- CsVMo2O8 in P-3m1, +3% shear strain between [11-20] and [0001]: PET-OMat-S (machine-learned potential) strain energy per atom 0.735 meV/atom, stress in shear 0.433 GPa
- MgBe2As2 in P-3m1: DFT-r2SCAN net magnetic moment μ 0.00 μ_B/atom
- tetragonal HgBiI<sub>5</sub> in P4/n: DFT-HSE06 computed E<sub>g</sub> 1.67 eV
- monoclinic CdO<sub>2</sub>H<sub>2</sub> in Cm: r2SCAN+D4 theoretical density 4.94 g/cc, signed distance to the hull of all other phases (positive above) -27 meV/atom [experimental value: density 4.908 g/cm³ (γ, monoclinic Im, powder, X-ray density)]
- orthorhombic MoSSe in Pnma, two-dimensional crystal, 1L nanosheet: r2SCAN+D3(BJ)-ATM cleaving energy 0.30 J/m^2
- TaAs2 in C2/m: DFT-PBE theoretical density 10.00 g/cc, signed distance to the hull of all other phases (positive above) -108 meV/atom, cohesive energy per atom 5.16 eV atom⁻¹, DOS(E<sub>F</sub>) 0.09 per eV per atom [experimental value: density 10.34 g/cm³ (NbAs2 type, X-ray density, X-ray diffraction)]
- HgIBr in Cc: r2SCAN+rVV10 net magnetic moment μ 0.00 μ_B/atom
- rhombohedral NaPCO in R3m: DFT-HSE06 computed lowest direct band-gap energy E<sub>dir</sub> 4.104 eV